Calculated properties

InSiTe3 [R-3, #148]
functional: LAK
calculated smallest vertical gap minus band gap with the Lebeda–Aschebrock–Kümmel (LAK) functional: 0.02 eV